Computed values

Compound	Space group	Theory	Result	expt.
BaCO$_3$	R3m	r2SCAN	ordinary index of refraction n$_o$ (E ⊥ c) 1.727; refractive index for light polarized along the c axis 1.540	BaCO3 (Pnma): refractive index 1.6 (pigment)
Ag$_3$VSe$_2$S$_2$	Cmm2	r²SCAN and r²SCAN+rVV10	n (E ∥ a) 2.408; refractive index n$_b$ (E ∥ b) 2.467; refractive index for light polarized along the c axis 2.414	-
C$_6$H$_{15}$NO$_8$	P2$_1$	r2SCAN	n (E ∥ a) 1.500; n for E ∥ (θ = 1° from z, φ = 180° from x) 1.566; refractive index n$_b$ (E ∥ b) 1.581	-
Zn$_3$Al$_2$SeS$_5$	R3	r2SCAN	ordinary index of refraction n$_o$ (E ⊥ c) 2.247; refractive index for light polarized along the c axis 2.259	-
V$_2$O$_5$	Cc	r2SCAN	n for E ∥ (θ = 32° from z, φ = 0° from x) 2.071; refractive index n$_b$ (E ∥ b) 2.241; n for E ∥ (θ = 58° from z, φ = 180° from x) 2.507	V2O5 (Pmmn): refractive index 2.42
AgAu$_2$PS$_4$	I222	r²SCAN and r²SCAN+rVV10	n (E ∥ a) 2.751; refractive index n$_b$ (E ∥ b) 2.729; refractive index for light polarized along the c axis 2.348	-
Ba$_3$Sb$_2$P	P$\bar{6}$2m	r2SCAN	ordinary index of refraction n$_o$ (E ⊥ c) 2.588; refractive index for light polarized along the c axis 3.386	-
BaAl$_4$Se$_7$	Pc	r2SCAN	refractive index n$_b$ (E ∥ b) 2.291; n for E ∥ (θ = 1° from z, φ = 180° from x) 2.298; n (E ∥ a) 2.335	-
LaMoN$_3$	R3c	r2SCAN	ordinary index of refraction n$_o$ (E ⊥ c) 3.622; refractive index for light polarized along the c axis 3.022	-
ZnInGaTe3S	P1	r²SCAN and r²SCAN+rVV10	n for E ∥ (θ = 46° from z, φ = 136° from x) 2.781; n for E ∥ (θ = 81° from z, φ = 37° from x) 2.823; n for E ∥ (θ = 46° from z, φ = −62° from x) 2.898	-
PtSi$_3$P$_2$	P1	r2SCAN	n for E ∥ (θ = 76° from z, φ = −155° from x) 3.907; n for E ∥ (θ = 14° from z, φ = 27° from x) 4.091; n for E ∥ (θ = 90° from z, φ = −64° from x) 4.125	-
ordered Mg$_{0.5}$Hg$_{0.5}$Te	P$\bar{4}$m2	r²SCAN and r²SCAN+rVV10	ordinary index of refraction n$_o$ (E ⊥ c) 2.844; refractive index for light polarized along the c axis 2.751	-
BaSi$_4$O$_9$	P$\bar{6}$c2	r2SCAN	ordinary index of refraction n$_o$ (E ⊥ c) 1.668; refractive index for light polarized along the c axis 1.643	-
Ag$_2$Ga$_2$Te$_3$S	C2	r²SCAN and r²SCAN+rVV10	n for E ∥ (θ = 67° from z, φ = 180° from x) 2.981; refractive index n$_b$ (E ∥ b) 3.003; n for E ∥ (θ = 23° from z, φ = 0° from x) 3.012	-
Sr(AsF$_6$)$_2$	I$\bar{4}$2d	r2SCAN	ordinary index of refraction n$_o$ (E ⊥ c) 1.322; refractive index for light polarized along the c axis 1.339	-
MgInGaTe$_4$	I$\bar{4}$	r²SCAN and r²SCAN+rVV10	ordinary index of refraction n$_o$ (E ⊥ c) 2.775; refractive index for light polarized along the c axis 2.807	-